At the r2SCAN+rVV10 level, amorphous C49N28Si23 at 2.348 g/cm³ (remark: a learned potential made the glass; the alloy has partly unmixed) shows a k_min(300 K) in the Cahill-Pohl model of 1.5 W m-1 K-1, a high-temperature k_min from the Cahill model of 2.3 W m-1 K-1, a longitudinal acoustic velocity of 9.62 km s⁻¹ and a transverse sound speed cT of 5.73 km s⁻¹.
According to r2SCAN+rVV10, amorphous silver-selenium (10 at.% Ag and 90 at.% Se) (remark: a learned potential made the glass; its conductivities tend to be high) has a k_min(300 K) in the Cahill-Pohl model of 0.27 W m-1 K-1, a high-temperature k_min from the Cahill model of 0.28 W m-1 K-1, a longitudinal acoustic velocity of 2.24 km s⁻¹ and a transverse sound speed cT of 1.16 km s⁻¹.